| compound | space group | system | method | remark | result |
|---|---|---|---|---|---|
| AgIn17Ga11 | Cm | - | r²SCAN | - | D(E_F) 0.36 per eV per atom |
| powellite (CaMoO4) | - | F at the O position | HSE06 | further charges may be stable | zero-phonon line for hole capture in charge state 0 3.46 eV; lattice relaxation energy for hole capture by the 0 charge state 1.12 eV; average phonon energy ⟨ħω⟩ for hole trapping at a defect of charge 0 77 meV; classical barrier ΔE_b for non-radiative hole capture in the 0 charge state 1.23 eV; E_em (radiative h⁺ capture, initial charge 0) 2.35 eV; spectral width of the emission at room temperature (h⁺ capture, initial q = 0) 0.73 eV |
| InAsSe | Pnma | - | r²SCAN | - | ion-clamped dielectric constant (r²SCAN) 8.48 |
| Co2PtNiSi4 | Amm2 | - | LDA | - | D(E) averaged from about 0.2 eV below to about 0.2 eV above E_F 0.547 states/eV per atom; largest local spin magnetic moment μ_spin 0.000 Bohr magnetons |